{"compound": "C9H12F9OP", "space_group": "No. 161", "method": "r²SCAN+rVV10", "distance to the convex hull [meV atom⁻¹]": 212, "E_coh per atom [eV/atom]": 4.41, "density [g/cm^3]": 1.82}
{"compound": "calcium sodium sulfide CaNa2S2", "space_group": "No. 164", "method": "B1WC", "theoretical band gap E_g [eV]": 4.03}
{"compound": "strontium aluminum arsenide Sr3AlAs3", "space_group": "No. 64", "method": "r²SCAN+rVV10", "mean Bader effective charge Q_B of Sr [e]": 1.43, "mean Bader effective charge Q_B of Al [e]": 1.93, "mean Bader effective charge Q_B of As [e]": -2.07}
{"compound": "(100)-oriented LiCa2C3H surface", "space_group": "No. 127", "system": "outermost layer Ca, subsurface C, from the bulk band edges", "method": "HSE06", "E_vac − E_VBM [eV]": 2.03}
{"compound": "Ba8SbP4", "space_group": "No. 12", "method": "r²SCAN+rVV10", "mean Bader atomic volume of barium [Å³]": 41.9, "mean Bader atomic volume of antimony [Å³]": 83.4, "mean Bader atomic volume of phosphorus [Å³]": 48.1}
{"compound": "mercury telluride HgTe2", "space_group": "No. 205", "system": "(511) surface plane", "method": "r²SCAN+rVV10", "remark": "perhaps lowered by a distortion", "specific surface energy [J/m²]": 0.28}
{"compound": "Zr-Fe-Co compound Zr2FeCo", "space_group": "No. 225", "method": "r2SCAN", "formation energy from the elements [eV/atom]": -0.18}
{"compound": "Ba-Cu compound BaCu2", "space_group": "No. 191", "system": "cell parameters taken from BaAu2", "method": "MACE-MPA-0 (machine-learned potential)", "lowest zone-centre optic mode frequency (negative when imaginary) [cm⁻¹]": 58.58}
{"compound": "MgHTe", "space_group": "C2/m", "method": "r²SCAN+rVV10", "effective electron mass in the b direction [m0]": 0.32, "electron effective mass along [100] [m0]": 0.33, "electron m* (∥ c) [m0]": 8.3}
{"compound": "yttrium magnesium scandium sulfide Y3MgSc3S8", "space_group": "No. 166", "method": "r2SCAN", "remark": "metallic, and in good metals electrons carry most of the heat", "ratio of bulk to shear moduli (K/G)": 1.57, "longitudinal wave speed c_L [km s⁻¹]": 6.67, "transverse sound velocity [km s⁻¹]": 3.92, "average speed of sound [km s⁻¹]": 4.34, "θ_D [K]": 473, "lower limit of lattice thermal conductivity [W m⁻¹ K⁻¹]": 1.1}
{"compound": "Au(001)/β-silicon nitride-structured Si3N4(0001) interface", "method": "r²SCAN+rVV10 with HSE06 band edges", "φ_Bn [eV]": 4.12}
{"compound": "Y8GeBi3Te4", "space_group": "No. 166", "method": "r²SCAN+rVV10", "occupied Te 5p band centre relative to E_F [eV]": -4.32}
{"compound": "glassy (SiO2)0.87(Y2O3)0.096(La2O3)0.034", "method": "r²SCAN+rVV10", "remark": "a learned potential made the glass", "density [g/cm^3]": 3.002, "elastic modulus (E) [GPa]": 60.171, "average cation coordination": 4.443, "mean bond length ⟨d⟩ [angstrom]": 1.846, "ΔE_f [eV/atom]": -3.152}
{"compound": "BaTe(100) [Fm-3m] on top of GeTe(11-20) [R3m]", "method": "r²SCAN+rVV10 with HSE06 band edges", "valence band offset (BaTe relative to GeTe) [eV]": -0.809, "conduction band offset (BaTe relative to GeTe) [eV]": 0.530}
{"compound": "NbMoCo6", "space_group": "P-6m2", "method": "MACE-MPA-0 (machine-learned potential)", "lowest zone-centre optic mode frequency (negative when imaginary) [cm⁻¹]": 123.7}
{"compound": "Ru(0001) [P6_3/mmc]/Co2MnSi(111) [Fm-3m] junction", "method": "r²SCAN+rVV10", "interface separation energy [J/m²]": 4.50, "shortest distance across the interface [angstrom]": 2.30, "ΔΦ (Ru relative to Co2MnSi) [eV]": 0.07}